First-principles data

formula & symmetry & method & remark & Pugh's ductility index (B/G) & P-wave velocity V$_{P}$ [km/s] & transverse acoustic velocity [km/s] & average speed of sound [km/s] & characteristic Debye temperature Θ [K] & minimum lattice thermal conductivity [W/m-K] \\
\hline
Ag4 In1 Sr2 Zn3 & P$\bar{4}$m2 & DFT (r2SCAN) & metallic, and in good metals electrons carry most of the heat & 4.11 & 3.34 & 1.43 & 1.62 & 171 & 0.43 \\
In1 La2 Pt4 Sn1 & P$\bar{3}$m1 & DFT (r2SCAN) & metallic, and in good metals electrons carry most of the heat & 3.01 & 3.58 & 1.72 & 1.93 & 205 & 0.50 \\
Br4 Si1 & P2$_{1}$/c & r2SCAN+rVV10 & - & 1.53 & 2.06 & 1.22 & 1.35 & 126 & 0.24 \\
YCo6P4 & P-6m2 & DFT (r2SCAN) & metallic, and in good metals electrons carry most of the heat & 1.88 & 6.85 & 3.82 & 4.25 & 558 & 1.6 \\
La2 Pt6 Sb1 & C2/m & DFT (r2SCAN) & metallic, and in good metals electrons carry most of the heat & 3.40 & 3.80 & 1.75 & 1.97 & 216 & 0.55 \\
cubic UNi$_{2}$Sn & - & DFT (r2SCAN) & metallic, and in good metals electrons carry most of the heat & 3.63 & 3.98 & 1.79 & 2.01 & 233 & 0.63 \\
C6H4BCl3N2Se & C2/m & r2SCAN+rVV10 & - & 2.65 & 3.00 & 1.50 & 1.69 & 208 & 0.58 \\
Mo1 Ni4 Ti5 & P4/mmm & DFT (r2SCAN) & metallic, and in good metals electrons carry most of the heat & 3.50 & 5.81 & 2.64 & 2.98 & 369 & 1.1 \\